Simulation summary

P3121 GeO2(10-11) on C2/m HgCdO2(11-1) / r²SCAN+rVV10 / shortest nearest-neighbor distance across the interface 1.79 Å
cesium lithium bismuth antimonide (Cs2Li4BiSb) (Pmm2, No. 25) / HSE / theoretical smallest direct band-gap energy E_g,dir 1.16 eV / theoretical E_g^SOC 0.95 eV / theoretical min. direct gap (incl. SOC) 0.95 eV
Ga3SbTe3 (R3m) / r²SCAN+rVV10 / volume 30.1 Å3/atom
neptunium iron carbide (NpFeC2) (Amm2, No. 38) / r²SCAN / volume 12.6 Å3/atom
ordered Cs2.5K0.5Bi (P-6m2, No. 187) / r²SCAN+rVV10 / minimum Cs–Bi interatomic distance 3.75 Å / minimum K–Bi interatomic distance 3.75 Å / first-neighbor distance r(Cs–Cs) 3.91 Å
cubic TiC (100) on a tetragonal YSi2 (001) substrate / r²SCAN+rVV10 / work of separation per unit area 2.25 J/m² / shortest nearest-neighbor distance across the interface 1.81 Å / contact potential difference 0.123 eV
ordered In0.2Al0.8N(010) surface (Cmc2_1, No. 36) / r²SCAN / surface ionisation energy 5.50 eV
SrNiF4, (010) film, about 7 Å thick (on the ordered crystal's own axes), with Br for the outermost F / vdW-DF-cx / ionisation energy 6.42 eV